DFT results

Nb₃SBr₃Cl₄ (P3m1, no. 156); r2SCAN+rVV10; unit cell volume 257.4 Å³; number of formula units Z 1
Mg₂Cd₄Se₃Te₃ (P3m1, no. 156); DFT (PBEsol); unit cell volume 365.4 Å³; number of atoms in the cell 12; volume per atom 30.45 Å³